{"formula": "AgAuCu2F12", "sg": "C2", "xc": "vdW-DF2", "remark": "doubtful: it includes the strain energy of another functional's geometry", "ΔEf [eV atom⁻¹]": -1.35}